DFT (r2SCAN) gives the Ni-Cu compound Ni₃Cu (P4/mmm, tetragonal) a relative change in magnetic moment per unit volumetric strain, (dM/M)/(dV/V) of 0.85 and a bulk modulus (K) of 203 GPa.